Task: estimate the PET-OMat-S (machine-learned potential) result for Ga2AlAsSb2 (space group P3m1).
Answer: unit-cell volume (6 atoms) 168.2 Å³

Task: estimate the DFT-r2SCAN result for ScPt5As (space group #123).
Answer: unit-cell volume (7 atoms) 113.5 Å³ and volume per atom 16.21 Å³

Task: estimate the SevenNet-0 (machine-learned potential) result for Al6S2OSe6 (space group Imm2).
Answer: unit-cell volume 732.6 Å³, number of atoms in the cell 30 and volume per atom 24.42 Å³

Task: estimate the vdW-DF-C09 result for SrCaAuSb (space group #216).
Answer: unit-cell volume (Z = 4) 438.6 Å³ and volume per atom 27.41 Å³

Task: estimate the DFT-r2SCAN result for Ca2Pd3Al5 (space group #72).
Answer: unit-cell volume 754.0 Å³ and number of formula units Z 4

Task: estimate the DFT-PBEsol result for Li2TaNbO6 (space group #25).
Answer: unit-cell volume (10 atoms) 122.4 Å³

Task: estimate the DFT-r2SCAN result for Mg4SnZnO6 (space group #164).
Answer: unit-cell volume (12 atoms) 123.8 Å³

Q: What does DFT-PBEsol give for Sc2Co3Si (space group #194)?
A: The unit-cell volume (12 atoms) is 156.9 Å³.

Task: estimate the MACE-MPA-0 (machine-learned potential) result for KAg3Li4S4 (space group P-43m).
Answer: unit-cell volume (Z = 1) 239.2 Å³

Task: estimate the HSEsol result for tetragonal Mn2B (space group I4/mcm).
Answer: unit-cell volume 130.7 Å³ and number of formula units Z 4

Q: What does DFT-r2SCAN give for NiRuAs4 (space group C2/m)?
A: The unit-cell volume is 400.3 Å³ and the number of formula units Z is 4.

Q: What does rev-vdW-DF2 give for Sb3AtI9Br5Cl18 (space group #1)?
A: The unit-cell volume is 1213 Å³, the number of atoms in the cell is 36 and the volume per atom is 33.69 Å³.

Task: estimate the BEEF-vdW result for CaPd2Sn (space group R-3m).
Answer: unit-cell volume (hexagonal axes) 258.7 Å³ and number of formula units Z 3

Task: estimate the DFT-PBE result for HfNb4C2N3 (space group #166).
Answer: unit-cell volume (hexagonal axes) 336.3 Å³ and number of formula units Z 3

Q: What does PET-MAD-S 1.6+D3(BJ) (machine-learned potential) give for H5NCl2 (space group #44)?
A: The unit-cell volume is 218.5 Å³, the number of atoms in the cell is 16 and the volume per atom is 13.66 Å³.

Q: What does DFT-r2SCAN give for tetragonal CsAuBr3 perovskite (space group I4/mmm)?
A: The unit-cell volume (20 atoms) is 699.8 Å³.

Q: What does DFT-r2SCAN give for MoMnIr2 (space group #123)?
A: The unit-cell volume (Z = 1) is 56.40 Å³.

Task: estimate the PBEsol+U result for cubic LaFeO3 (space group #221) (remark: doubtful).
Answer: unit-cell volume 59.07 Å³, number of atoms in the cell 5 and volume per atom 11.81 Å³

Task: estimate the PET-OMat-S (machine-learned potential) result for SnSi2 (space group #8).
Answer: unit-cell volume 602.0 Å³ and number of formula units Z 8

Task: estimate the DFT (LDA) result for SnCdO2 (space group Cm).
Answer: unit-cell volume (24 atoms) 427.6 Å³

Q: What does DFT-PBE give for Cu?
A: The unit-cell volume (4 atoms) is 47.97 Å³.

Task: estimate the r2SCAN+rVV10 result for MoPtPdNi (space group #99).
Answer: unit-cell volume (4 atoms) 55.29 Å³

Q: What does r2SCAN-L give for BAl2N2As (space group #156)?
A: The unit-cell volume (12 atoms) is 140.0 Å³ and the volume per atom is 11.67 Å³.

Task: estimate the r2SCAN+U result for La2FeGaO6 (space group #14).
Answer: unit-cell volume 241.2 Å³ and number of atoms in the cell 20

Q: What does DFT-r2SCAN give for ordered Zn0.25Cd0.75Te (space group #215)?
A: The unit-cell volume is 267.8 Å³, the number of atoms in the cell is 8 and the volume per atom is 33.48 Å³.

Task: estimate the DFT-PBEsol result for Ba3SrFe2O9 (space group #164).
Answer: unit-cell volume (Z = 1) 203.5 Å³

Q: What does DFT-PBEsol give for Pt3Cd3Ga2 (space group #25)?
A: The unit-cell volume is 135.0 Å³ and the number of atoms in the cell is 8.

Task: estimate the EAM (force field) result for Fe2CoPd3 (space group #10).
Answer: unit-cell volume 79.64 Å³ and number of formula units Z 1

Q: What does DFT-r2SCAN give for NbCu (space group Cmcm)?
A: The unit-cell volume is 118.6 Å³ and the number of atoms in the cell is 8.

Task: estimate the DFT-r2SCAN result for AgCuPS4 (space group I-4).
Answer: unit-cell volume (Z = 2) 302.7 Å³

Task: estimate the DFT-r2SCAN result for Lu2GeO5 (space group C2/c).
Answer: unit-cell volume 864.0 Å³ and number of formula units Z 8

Q: What does PBE+D3(BJ) give for InGa3P2As2 (space group #1)?
A: The unit-cell volume (8 atoms) is 184.3 Å³ and the volume per atom is 23.04 Å³.